Computed values

Cr3Nb5Se20 (No. 1) | r2SCAN+rVV10 | energy above the ground-state hull 12 meV/atom | cohesive energy 4.33 eV/atom | density of states at the Fermi level 0.16 per eV per atom | bare linear specific-heat coefficient γ_b 10.4 mJ/(mol K²) | volumetric mass density 5.94 g cm⁻³